Calculated properties

* monoclinic TaSbO₅ (C2/c): r²SCAN mean Bader basin volume V_Bader of Ta 9.1 Å^3, mean Bader basin volume V_Bader of Sb 8.7 Å^3, mean Bader basin volume V_Bader of O 13.5 Å^3
* tetragonal CeCr₄Al₈ (I4/mmm): r²SCAN nearest-neighbour Cr–Cr distance 2.60 Å, closest Cr–Al contact distance 2.63 Å, nearest-neighbour Al–Al distance 2.72 Å, closest Ce–Al contact distance 3.19 Å
* rhombohedral YCo₁₂B₆ (R-3m): r²SCAN μ_0M_s 0.60 T, spin polarisation P(EF) -29 % [observed: saturation moment per atom 0.278 μB (SrNi12B6 type, polycrystal, average moment per Co)]
* tetragonal Sr₂CuAu₃As₄ (P-4m2): r²SCAN formation energy -0.56 eV/atom
* monoclinic Mo₂CoNi₆ (C2/m): r²SCAN ρλ product along the least favorable axis 19.2 ×10⁻¹⁶ Ω m²
* wüstite (FeO), structure from r2SCAN with a Hubbard U correction: B3LYP theoretical energy band gap 2.76 eV
* orthorhombic IrPt₃ (Pmmm): RPA@r2SCAN formation energy 0.03 eV/atom
* MgIr6P4 (P-6m2): r²SCAN D(EF) with spin-orbit interaction 0.41 per eV per atom, E_coh (SOC) 5.31 eV/atom
* non-crystalline Cu₅₅Fe₂₁Al₁₉P₅ (at.%): r²SCAN (remark: a learned potential made the glass) volumetric mass density 7.139 g/cm3, average CN 12.1, avg. bond length 2.584 Å, formation energy E_f -0.030 eV/atom
* rhombohedral LiOsCl₆ (R-3m), under 1 GPa pressure: GGA-PBEsol highest spin moment of any atom 1.868 μB
* tetragonal CuZn₂AlS₄ (I-42m), Li_Zn: HSE (remark: further charges may be stable) (0/-) defect level above the top of the valence band 0.34 eV, (0/-) defect level below the bottom of the conduction band 2.75 eV
* triclinic K₂Mn(CO₃)₂(O₂) (P-1): r2SCAN+U ρ_calc 2.68 g/cm3
* trigonal Bi₂Sn₅S₈ (P-3m1), p-type conduction: r2SCAN+SOC (remark: The undoped crystal's own electrons and holes change the coefficient by 10 μV/K or more up to 10²⁰ per cm³ at 300 K, up to 10²⁰ at 600 K and up to 10²⁰ at 900 K, and the second set's often at heavier doping and lower temperature too. Those values hang on the overlap, and on giving electrons and holes the same relaxation time. r2SCAN can close a real gap. HSE06 gives these bands no gap) thermoelectric power at 300 K and a carrier density of 1e+18 cm⁻³ 12 uV/K, thermoelectric power at 300 K and a carrier density of 1e+19 cm⁻³ 12 uV/K, thermoelectric power at 300 K and a carrier density of 1e+20 cm⁻³ 16 uV/K, thermoelectric power at 300 K and a carrier density of 1e+21 cm⁻³ 14 uV/K
* hexagonal AlB₂ (P6/mmm), uniaxial strain ∥ [11-20]: +3%, transverse dimensions constant: GGA-PBEsol DOS near EF (about ±0.2 eV) 0.124 states/eV per atom, strain energy Es 13.05 meV atom⁻¹, uniaxial tensile stress (negative in compression) 16.19 GPa
* tetragonal Hf₃ZrO₈ (P-4m2), (001) biaxial strain, ε = -3%: r²SCAN average in-plane stress (σxx + σyy)/2 (tensile > 0) -20.27 GPa
* orthorhombic CaSeO₄ (Cmce), (010) slab, O-terminated, with CaSeO₂ beneath: r²SCAN height of occupied surface states above the valence-band maximum (VBM) 0.21 eV, isotropic surface stress f (tensile positive) 0.4 N/m